amorphous Ge39Se54Te7 | r2SCAN+rVV10 (remark: a learned potential made the glass; this method failed its lab check; its conductivities tend to be low) | thermal conductivity at 300 K from Allen-Feldman theory: 0.157 W/(m K) | thermal diffusivity coefficient at 300 K: 0.118 mm²/s
RhPd8Pt2 [C2/m] | r2SCAN meta-GGA | mean net atomic charge of Rh from Bader analysis: 0.16 e | mean net atomic charge of Pd from Bader analysis: 0.02 e | mean net atomic charge of Pt from Bader analysis: -0.18 e
Cr6CN3 [P1, no. 1] | r2SCAN meta-GGA | E_form: -0.35 eV per atom
glassy Ge28Se37S35 | r2SCAN+rVV10 (remark: a learned potential made the glass) | mass density (ρ): 3.385 g/cm3 | E-modulus: 13.604 GPa | average coordination number Z: 2.557 | average bond length d_avg: 2.297 angstrom | formation energy: -0.201 eV per atom
Na5Eu4Si4O16F [I-4, no. 82] | r2SCAN meta-GGA | ⟨V_Bader⟩(Na): 8.8 Å³ | ⟨V_Bader⟩(Eu): 14.4 Å³ | ⟨V_Bader⟩(Si): 2.8 Å³ | ⟨V_Bader⟩(O): 15.8 Å³ | ⟨V_Bader⟩(F): 12.3 Å³
Rb2AgCrCl6 [Fm-3m, no. 225] | r2SCAN+U+rVV10 | ⟨V_Bader⟩(Rb): 27.4 Å³ | ⟨V_Bader⟩(Ag): 17.5 Å³ | ⟨V_Bader⟩(Cr): 9.2 Å³ | ⟨V_Bader⟩(Cl): 28.3 Å³
CaMg2Cu9 [P63/mmc, no. 194] | r2SCAN meta-GGA | unscreened Drude plasma energy: 5.24 eV | minimum principal-axis bare plasma energy ħω_p,min: 4.51 eV | energy of the lowest plasmon mode: 9.03 eV | −ε1/ε2 at 633 nm: 1.6 | solar energy absorption of an opaque layer: 21 % | visible light transmission (VLT) through a 10 nm film: 38 %
Cs2CeCo2O6 [R-3m, no. 166] | r2SCAN+U | magnitude of e²qQ/h at the Co site: 91.8 MHz | maximum cobalt nuclear quadrupole resonance (NQR) frequency: 19.7 MHz | electric field gradient (EFG) Vzz at oxygen nuclei: 2.54 ×10²¹ V/m² | O-site field-gradient asymmetry parameter: 0.94 | magnitude of e²qQ/h at the O site: 1.57 MHz | maximum oxygen nuclear quadrupole resonance (NQR) frequency: 0.420 MHz
tetragonal SrNb4O6(001) on tetragonal BaHfN2(001) | r2SCAN+rVV10 with HSE06 band edges (remark: this method failed a lab check: a barrier's change between two metals on one substrate) | φBn: 0.34 eV | φBp: 1.80 eV
HoAl3 [R-3m, no. 166] | r2SCAN meta-GGA | ρλ product along the least favorable axis: 23.0 ×10⁻¹⁶ Ω m²
V4Cr5Al [P4/mmm, no. 123] | r2SCAN meta-GGA | reflectivity for light of wavelength 450 nm: 56 % | reflectivity for light of wavelength 550 nm: 53 % | reflectivity for light of wavelength 633 nm: 49 % | reflectivity for light of wavelength 650 nm: 48 %
Hf3Ta/alumina gate stack | r2SCAN with HSE06 band edges (remark: a learned potential made the glass; doubtful) | φBp: 4.783 eV
Rb2Zr3OF12 [R-3m, no. 166] | r2SCAN meta-GGA | root mean square atomic displacement (F, ∥ c, 298 K): 0.110 angstrom | rms vibrational amplitude of fluorine in a direction perpendicular to c at 298 K: 0.106 angstrom
La3SiO2N3 [Fmm2, no. 42] | r2SCAN meta-GGA | static k value: 56.9
TiGeO3 [R-3, no. 148] | r2SCAN+U+rVV10 | formation energy relative to the convex hull: 119 meV atom⁻¹ | calculated density: 4.05 g/cm3
BiAlS [C2/m, no. 12] | r2SCAN+rVV10 | electric field gradient (EFG) Vzz at bismuth nuclei: -61.7 ×10²¹ V/m² | Bi-site field-gradient asymmetry parameter: 0.55 | magnitude of e²qQ/h at the Bi site: 630 MHz | maximum bismuth nuclear quadrupole resonance (NQR) frequency: 102 MHz | electric field gradient (EFG) Vzz at aluminum nuclei: -2.81 ×10²¹ V/m² | Al-site field-gradient asymmetry parameter: 0.33
Sn3SeS2 [P-3m1, no. 164], CB electrons | r2SCAN with spin–orbit coupling (remark: The undoped crystal's own electrons and holes change the coefficient by 10 μV/K or more up to 10¹⁸ per cm³ at 300 K, up to 10¹⁹ at 600 K and up to 10²⁰ at 900 K, and the second set's often at heavier doping and lower temperature too. Those values hang on the gap, and on giving electrons and holes the same relaxation time. r2SCAN usually makes a gap too narrow. HSE06 gives these bands a gap of 0.16 eV) | Seebeck coefficient S at T = 600 K and doping concentration 1e+18 cm⁻³: -43 uV/K | Seebeck coefficient S at T = 600 K and doping concentration 1e+19 cm⁻³: -107 uV/K | Seebeck coefficient S at T = 600 K and doping concentration 1e+20 cm⁻³: -157 uV/K | Seebeck coefficient S at T = 600 K and doping concentration 1e+21 cm⁻³: -54 uV/K
Sc2Nb3Si3 [Amm2], (010) surface | r2SCAN meta-GGA | surface energy: 2.01 J/m²
CaAuAl4Ge2(10-11) [R-3m, no. 166], terminated by Ca over Al | r2SCAN meta-GGA | vacuum work function: 3.20 eV
Sc4MoN4 [I4/mmm] | r2SCAN meta-GGA | calculated density: 5.03 g/cm3 | decomposition energy ΔEd (compound minus competing phases): 560 meV atom⁻¹ | cohesion energy: 5.92 eV per atom | N(EF): 0.14 per eV per atom
RhPt2Cu [R-3m] | r2SCAN meta-GGA | electric field gradient (EFG) Vzz at rhodium nuclei: -1.71 ×10²¹ V/m² | Rh-site field-gradient asymmetry parameter: 0.00 | electric field gradient (EFG) Vzz at copper nuclei: -2.22 ×10²¹ V/m² | Cu-site field-gradient asymmetry parameter: 0.00 | magnitude of e²qQ/h at the Cu site: 11.8 MHz | maximum copper nuclear quadrupole resonance (NQR) frequency: 5.91 MHz
LiMg6GaO8 [P4/mmm, no. 123] | r2SCAN meta-GGA | calculated density: 3.96 g/cm3 | decomposition energy ΔEd (compound minus competing phases): 44 meV atom⁻¹ | cohesion energy: 5.08 eV per atom
Fr3Lu(PO4)2 [P-3m1, no. 164] | r2SCAN meta-GGA | formation energy relative to the convex hull: 0.0 meV atom⁻¹ | calculated density: 6.80 g/cm3 | SOC-corrected formation energy: -2.715 eV per atom
TiIrRhCd [F-43m] | vdW-DF3-opt2 | mean atomic volume: 15.4 Å³ per atom
BaCa2Ag [P4/mmm, no. 123] | r2SCAN meta-GGA | Ag-site field-gradient asymmetry parameter: 0.00
In2Te [P-3m1, no. 164] | PBEsol with spin–orbit coupling | phonon energy at which the cumulative resistivity at 77 K reaches 50% of its total: 6.6 meV
C3H7ClN8 [P-1, no. 2] | r2SCAN+rVV10 | effective mass of electrons: 5.20 m_0
Fm-3m Au(111) on P63mc MgTe(10-10) | r2SCAN+rVV10 | minimum distance across the interface d_min: 2.66 angstrom | interfacial dipole: 0.317 eV
Mg2Ag5Al3 [C2/m, no. 12] | r2SCAN meta-GGA | elastic stiffness constant C44: 49.8 GPa | elastic stiffness constant C55: 35.5 GPa | elastic stiffness constant C66: 25.9 GPa | elastic stiffness constant C15: 5.8 GPa | elastic stiffness constant C25: 7.4 GPa | elastic stiffness constant C35: -7.3 GPa
Y3NbO7 [P-1], holes | HSE06 with spin–orbit coupling | Seebeck coefficient S at T = 300 K and doping concentration 1e+18 cm⁻³: 687 uV/K | Seebeck coefficient S at T = 300 K and doping concentration 1e+19 cm⁻³: 489 uV/K | Seebeck coefficient S at T = 300 K and doping concentration 1e+20 cm⁻³: 295 uV/K | Seebeck coefficient S at T = 300 K and doping concentration 1e+21 cm⁻³: 122 uV/K
ordered K0.75Na0.25Br [Cmmm, no. 65] | r2SCAN with spin–orbit coupling | valence-band spin splitting Δv: 0.00 meV | valence-band spin-splitting strength αv: 0.00 eV Å | conduction band spin-splitting energy: 0.00 meV | linear spin-splitting coefficient of the conduction band: 0.00 eV Å
Ta5WMn4 [P4/mmm, no. 123] | r2SCAN meta-GGA | density of states at the Fermi level with spin-orbit coupling: 0.49 per eV per atom | E_coh with spin-orbit coupling: 5.90 eV per atom